First-principles data

Within r²SCAN, Cd₂Hg₂ZnS₅ (space group Cm) is found to have a formation energy of -0.58 eV per atom.
alpha-VIr was studied in PBE+D3, where its formation energy equals -0.53 eV per atom.